Simulation summary

r2SCAN meta-GGA gives Sc<sub>2</sub>NiAu (Fm-3m, No. 225) an average Bader volume of Sc of 10.9 Å³, an average Bader volume of Ni of 20.7 Å³ and an average Bader volume of Au of 27.9 Å³.

r2SCAN meta-GGA gives Sr<sub>2</sub>Pt<sub>7</sub>AlAs<sub>3</sub> (I-4m2, No. 119) a formation energy of -0.85 eV/atom.

r²SCAN+rVV10 predicts that the orthorhombic TaVO<sub>5</sub> (101)/tetragonal GeO<sub>2</sub> (100) interface has an ideal work of separation (W<sub>sep</sub>) of 0.54 J m-2, a d<sub>min</sub> (film–substrate) of 1.95 Å and an interfacial dipole of -0.73 eV.

r²SCAN+rVV10 gives NaEuHgSb (F-43m, No. 216) a magnetic polarization J of 0.74 T.